Ti₃Ta₂Al₂ in R3̄m / r²SCAN / volume 17 Å3/atom
YCoAl₂ in Cmcm, +1.5% uniaxial strain along [100] / GGA-PBEsol / average DOS within approximately ±0.2 eV of the Fermi level 0.762 states/eV per atom / energy relative to the unstrained structure 1.187 meV atom⁻¹ / uniaxial stress (tension positive) 1.533 GPa